Simulation summary

crystal	symmetry	theory	result
LiTaH4	P4/mmm	r2SCAN meta-GGA	average partial charge on lithium by Bader partitioning 0.89 e; average partial charge on tantalum by Bader partitioning 1.60 e; average partial charge on hydrogen by Bader partitioning -0.62 e
Ag2RhO2F	P-3m1	HSE06 hybrid DFT	average electron effective mass 0.55 mₑ